First-principles data

crystal	symmetry	case	functional	remark	result
Pm-3n Mo3Ge(100) on P41212 SiO2(001)	-	-	r²SCAN+rVV10 with HSE06 band edges	this method failed a lab check: a barrier's change between two metals on one substrate	Schottky barrier to the conduction band 2.69 eV; Schottky barrier to the valence band 4.86 eV
Rb₂Cu₂ScS₄	C2/m, #12	-	r2SCAN meta-GGA	-	ratio of absorption cross-section to particle volume for a small sphere suspended in water at wavelengths of 400 to 700 nm 5.1 μm²/μm³; ratio of absorption cross-section to particle volume for a small sphere suspended in water at wavelengths of 700 to 1350 nm 7.3 μm²/μm³
Ru	-	ε_[0001] = -1.5%, uniaxial	DFT-LDA	-	electronic DOS in a window of about ±0.2 eV centered on the Fermi energy 0.750 states/eV per atom; mean magnitude of the group velocity on the Fermi surface 6.848 10⁵ m/s; uniaxial stress (+ tensile, − compressive) -9.438 GPa
Pd₃AgCu₂	P-3m1, #164	-	DFT-LDA	-	electronic DOS in a window of about ±0.2 eV centered on the Fermi energy 0.480 states/eV per atom